Computed values

BiCo₂BP₂O₁₀ in P2₁/m, (011) face, O termination above O, O and P, from the bulk band edges
functional: r2SCAN+U
valence band maximum below the vacuum level: 8.46 eV

TlFeBr₄ in Pnna, (001) face, thickness t = 15.2 Å
functional: HISS
remark: not the ground state
valence band maximum below the vacuum level: 8.15 eV